TM run on iron pernitride (FeN2) [#58], (010) slab, 9.1 Å slab finished: density of states within about 0.2 eV of the Fermi level = 0.557 states/eV per atom, spin polarisation near the Fermi level = -14.51 %, largest spin moment on one atom = 1.349 μB